formula	space group	system	theory	remark	result
Rb$_2$UO$_2$Cl$_4$·2H$_2$O	P$\bar{1}$	-	r2SCAN	-	cell volume per atom 19.9 Å³/atom
VRh$_3$	P6$_3$/mmc	-	r2SCAN	-	interband contribution to ε$_2$ at 0.5 eV 52; interband contribution to ε$_2$ at 0.75 eV 46; interband contribution to ε$_2$ at 1 eV 42; interband contribution to ε$_2$ at 1.25 eV 45; interband contribution to ε$_2$ at 1.5 eV 63; interband contribution to ε$_2$ at 2 eV 75
MgRuAs	Pnma	-	r2SCAN	-	DOS(E$_F$) 0.44 per eV per atom
C$_{18}$H$_{14}$ClP	P$\bar{1}$	-	r2SCAN+rVV10	-	ΔE$_f$ 0.01 eV/atom
Nb$_6$WPt	I4/mmm	neutral Nb vacancy (14-fold site), 32-atom cell, from the pure elements	HSE06	doubtful: it includes the strain energy of another functional's geometry	E$_f$ 3.72 eV
Y$_2$MgFe$_2$	P4/mbm	-	r2SCAN	-	EFG V$_{zz}$ (Fe) -2.25 ×10²¹ V/m²; iron electric field gradient (EFG) asymmetry parameter 0.71
CuAu (101)/MnP-type PtSi (210) interface	-	-	r2SCAN+rVV10	-	interfacial cleavage energy 2.45 J/m²; interfacial work of adhesion (bounded above by 2γ of the metal) 2.45 J/m²; Young contact angle θ$_Y$ 42 °; interlayer distance at the interface 1.77 Å
CuCdAlS$_3$	Cm	-	r2SCAN	-	EFG V$_{zz}$ (Cu) 2.25 ×10²¹ V/m²; copper electric field gradient (EFG) asymmetry parameter 0.54; absolute value of the nuclear quadrupole coupling constant of copper 12.0 MHz; highest zero-field quadrupole resonance frequency of the Cu nuclei 6.28 MHz; EFG V$_{zz}$ (Cd) -4.79 ×10²¹ V/m²; cadmium electric field gradient (EFG) asymmetry parameter 0.15
vacancy-ordered double perovskite Cs$_2$TcCl$_6$	Fm$\bar{3}$m	-	r2SCAN+rVV10	-	square root of the per-axis mean-square displacement (MSD) of Cs at 298 K 0.151 Å; square root of the per-axis mean-square displacement (MSD) of Tc at 298 K 0.126 Å; square root of the per-axis mean-square displacement (MSD) of Cl at 298 K 0.150 Å
Ca(VO)$_2$(PO$_4$)$_2$	Fdd2	-	r2SCAN+U	-	absolute difference between majority- and minority-spin VBM energies 1.39 eV; energy of the other spin channel's band edge above the conduction band minimum 0.84 eV
InAlSe$_3$	C2/m	-	HSE06	-	theoretical monolayer band gap 2.14 eV
CuCrP2S6	P21/c	-	r2SCAN+rVV10	-	E above hull 0.0 meV atom⁻¹; atomization energy per atom 3.85 eV/atom; crystallographic density D$_x$ 3.12 g/cc
CaNi$_6$Ge$_4$	P$\bar{6}$m2	-	r2SCAN	-	abs. cross section per particle volume (small sphere in water, 400–700 nm) 18 μm²/μm³; abs. cross section per particle volume (small sphere in water, 700–1350 nm) 6.0 μm²/μm³
LaNi$_2$GaP	P4/nmm	-	r2SCAN	-	DOS(E$_F$) 0.57 per eV per atom
Fm-3m Ag(100) on I41/amd YSi2(001)	-	-	r2SCAN+rVV10	-	work of separation (WoS) 2.35 J/m²; shortest nearest-neighbor distance across the interface 2.55 Å; Φ(Ag) − Φ(YSi$_2$) -0.106 eV
MnFePtNi	Imm2	-	HSE06	doubtful: it relaxed to a cell whose proportions differ from the given one's by over 8%	theoretical bandgap energy 0.00 eV